r2SCAN gives the (110) face of monoclinic ZrPN₃ [No. 15] (N termination above Zr, from the bulk band edges) a surface electron affinity of 3.5 eV.
HSE06 predicts that the (201̄) face of monoclinic Bi₆ZnO₈(SO₄)₂ [No. 5] (Bi termination above O, from the bulk band edges) has a surface electron affinity of 1.8 eV.
PBEsol+D3(BJ) gives the (100) surface of MgZn3O4 [I4/mmm] (10.6 Å film) a surface electron affinity of 3.8 eV.
r2SCAN predicts that the (010) face of monoclinic Cu₂CdGeSe₃S [No. 8] (CuSe termination above CdGeSeS, from the bulk band edges) has a surface electron affinity of 5.0 eV.
LDA gives the (010) face of orthorhombic K₂PdS₂ [No. 36] (22.9-Å-thick slab) a surface electron affinity of 3.2 eV.
LAK predicts that an isolated sheet of LiH₂N has an electron affinity of 1.3 eV.
r2SCAN predicts that the (110) surface of Yb2Ge2O7 [Fd-3m] (ending in half a plane of YbGe over 2 O, from the bulk band edges) has a surface electron affinity of 4.8 eV.
EV93 gives the (001) face of tetragonal ordered PbS₀.₅Se₀.₅ [No. 141] (9.0-Å-thick slab) a surface electron affinity of 2.9 eV.
r2SCAN gives the (011) face of kieserite-type ZnSeO₄·H₂O (O (out of 3 O) termination above 2 O (out of 3 O) and SeH, from the bulk band edges) a surface electron affinity of 4.7 eV.
r²SCAN+rVV10 gives the (001) face of monoclinic Ga₂AlAsSe₃ [No. 8] (half a layer of Ga termination above Se, from the bulk band edges) a surface electron affinity of 4.4 eV.
HSE06 predicts that the (110) surface of Ag2HgSnSeS3 [Cm] (ending in half a plane of Hg over S, from the bulk band edges) has a surface electron affinity of 5.2 eV.
HSE06 predicts that the (111) surface of Ti6Ga2O [Fm-3m] (ending in Ti3Ga over Ti3Ga, from the bulk band edges) has a surface electron affinity of 4.4 eV.
r²SCAN+D3(BJ) gives the (110) surface of La2AuP2O [C2/m] (4.0 Å film) a surface electron affinity of 2.5 eV.
HSE06 predicts that the (010) face of orthorhombic Ca₂ZrS₄ [No. 55] (Ca termination above S, from the bulk band edges) has a surface electron affinity of 3.8 eV.
r2SCAN gives the (110) surface of Ca3Ga2As4 [Pnnm] (ending in As over Ga, Ca and As, from the bulk band edges) a surface electron affinity of 4.1 eV.
HSE06 gives the (111) face of orthorhombic Gd₂CuO₄ [No. 64] (2 O termination above 2 Gd, from the bulk band edges) a surface electron affinity of 3.5 eV.